First-principles data

r2SCAN with HSE06 band edges gives Ir2P on AlGaN2(000-1) (remark: this method failed its lab check) an electron barrier of 1.53 eV and a hole barrier of 2.66 eV. HSEsol predicts that a (001)-oriented surface of cadmium diarsenide (CdAs$_2$) (P2$_1$/c) (4.1 Å film) has a surface electron affinity of 4.45 eV. r2SCAN+U gives AmFeO$_6$Sr$_2$ (Fm$\bar{3}$m) a formation energy of -2.72 eV per atom. r²SCAN gives Mg3RuO6 (R-3) a magnetisation of 0.22 T and a spin polarisation at Fermi level of 100 %. HSE gives an In dopant on a Cd site in Cd$_2$Se$_3$Zn (Imm2) a transition level above valence band (+1/0) of 1.69 eV and a transition level below conduction band (+1/0) of 0.02 eV. r²SCAN predicts that InPu$_2$Tc (P4/mmm) has a resistivity times mean free path along worst axis of 65.2 ×10⁻¹⁶ Ω m². r²SCAN predicts that AsIrO$_6$Rh (P$\bar{3}$1c) has a formation energy of -0.99 eV per atom. DFT-LDA gives cesium tin bromide (CsSnBr$_3$) (I4/mcm) a formation energy of -1.63 eV per atom. r2SCAN with HSE06 band edges gives interstitial F in ZrO2 (Pca21) a zero phonon line (electron capture at charge 0) of 4.14 eV, a relaxation energy (electron capture at charge 0) of 1.59 eV, an emission peak if radiative (electron capture at charge 0) of 2.55 eV and an emission width at 300 K (electron capture at charge 0) of 0.80 eV. r2SCAN+SOC gives Mg5Rh4Pt (P4/mmm) (remark: doubtful: it includes the strain energy of another functional's geometry) a formation energy of -0.55 eV per atom. r2SCAN+rVV10 gives the Mo$_5$Si$_3$(100) (I4/mcm)/SrS(100) (Fm$\bar{3}$m) interface a shortest distance across of 2.49 Å and an interface dipole of 1.93 eV. r²SCAN predicts that HfGeO4 (I41/amd) has a shear modulus of 96 GPa and a Young's modulus of 251 GPa. GGA-PBEsol gives NiAg6 (I4/mmm) an elastic Debye temperature of 256.7 K. AK13 gives AsMgPSn (I2$_1$2$_1$2$_1$) an electron effective mass of 0.28 electron masses. r2SCAN + SOC predicts that β-vanadium pentoxide has a undoped conductivity over relaxation time (900 K) of 0.00023 ×10¹⁸ per Ω m s. r2SCAN with HSE06 band edges gives the Ba vacancy in BaCu$_4$S$_3$ (Cmcm) (remark: The perfect crystal gains by a distortion that a defect or a carrier set off in another calculation, so it is probably unstable at 0 K, and these numbers are for the undistorted form) a transition level above valence band (0/-1) of 0.01 eV, a transition level below conduction band (0/-1) of 0.87 eV, a transition level above valence band (-1/-2) of 0.06 eV and a transition level below conduction band (-1/-2) of 0.82 eV.